Calculated properties

CeLi2Rb2Se4 in C2/m / r²SCAN+rVV10 / mean Bader basin volume (Rb): 28.8 Å³ / mean Bader basin volume (Li): 3.6 Å³ / mean Bader basin volume (Ce): 19.6 Å³ / mean Bader basin volume (Se): 40.5 Å³
SrIrGa2 in Cmcm / r2SCAN / mean Bader basin volume (Sr): 19.6 Å³ / mean Bader basin volume (Ir): 26.5 Å³ / mean Bader basin volume (Ga): 19.9 Å³
Mg2CaSr2 in P4/mbm / r2SCAN / mean Bader basin volume (Sr): 27.1 Å³ / mean Bader basin volume (Ca): 32.0 Å³ / mean Bader basin volume (Mg): 58.1 Å³
Mg3O5H4 in P-3m1 / r²SCAN+rVV10 / mean Bader basin volume (Mg): 4.6 Å³ / mean Bader basin volume (O): 15.1 Å³ / mean Bader basin volume (H): 2.1 Å³
In4ScI7 in C2/m / r²SCAN+rVV10 / mean Bader basin volume (Sc): 11.2 Å³ / mean Bader basin volume (In): 32.2 Å³ / mean Bader basin volume (I): 46.2 Å³